Calculated properties

NaAgGa2Te4 in I-4 by r2SCAN => volume per atom 32 A^3/atom